- ScTaN2 in P63/mmc: DFT (r2SCAN) ε$_{2}$^inter(0.5 eV) 4.1, ε$_{2}$^inter(0.75 eV) 3.8, ε$_{2}$^inter(1 eV) 3.6, ε$_{2}$^inter(1.25 eV) 4.5, ε$_{2}$^inter(1.5 eV) 12, ε$_{2}$^inter(2 eV) 15
- Ba2Ag4InGa3 in P-4m2: DFT (r2SCAN) avg. Bader vol. (Ba) 27.1 Å^3, avg. Bader vol. (Ag) 24.8 Å^3, avg. Bader vol. (In) 25.1 Å^3, avg. Bader vol. (Ga) 21.5 Å^3
- tetragonal Ru$_{6}$TaTi in P4/mmm: HSE12 mean density of states in a window of roughly ±0.4 eV centred on E$_{F}$ 0.753 states/eV per atom
- BaCO3 in Pmmn, interstitial Li: hybrid DFT (HSE06) (remark: further charges may be stable) ε(+/0) − E$_{v}$ 4.93 eV, E$_{c}$ − ε(+/0) 1.54 eV